Simulation summary

- triclinic NaMo6Br13 [P-1]: r2SCAN+U+rVV10 field gradient Vzz (Na) -0.49 ×10²¹ V/m², field gradient's asymmetry (Na) 0.91, quadrupole coupling size (Na) 1.24 MHz, highest NQR line (Na) 0.698 MHz
- orthorhombic BaNi5Ge2 [Immm]: r²SCAN mean Bader charge (Ba) 1.15 e, mean Bader charge (Ni) -0.17 e, mean Bader charge (Ge) -0.15 e
- orthorhombic LaPt2In [Amm2]: r²SCAN states at the Fermi level 0.27 per eV per atom
- Th2N2Se [P-3m1]: Boltzmann equation in r2SCAN share of the lattice thermal conductivity that is tunnelling between modes at 300 K by the Boltzmann equation in r2SCAN 0.00 %, ratio of the best direction's lattice thermal conductivity to the worst's at 300 K by the Boltzmann equation in r2SCAN 2.40, lattice thermal conductivity in its worst direction at 300 K by the Boltzmann equation in r2SCAN 7.94 W/(m K), mean width of the phonons, as a share of their frequency, in r2SCAN at 300 K 0.7 %, mean lattice thermal conductivity in r2SCAN at 300 K 15.36 W/(m K)
- Ag6RhBr12 [R-3]: r2SCAN+rVV10 plasma frequency 1.07 eV, rms Fermi velocity 1.57 ×10⁵ m/s, resistivity times mean free path 72.8 ×10⁻¹⁶ Ω m², lowest plasma frequency 0.47 eV, highest plasma frequency 1.27 eV, resistivity times mean free path along best axis 53.0 ×10⁻¹⁶ Ω m²
- trigonal Ge3SeTe2 [P3m1]: GGA-PBEsol mean electron mass 0.30 electron masses
- monoclinic Fr3NpF6 [C2/m]: r²SCAN electron mass (at 9° from the normal to the bc plane) 0.39 m_e, electron mass (along b) 0.42 m_e, electron mass (at 9° from c) 0.47 m_e
- hexagonal FeB4 [P63/mmc]: r²SCAN mean spins with what they induce (Fe) 1.1 μB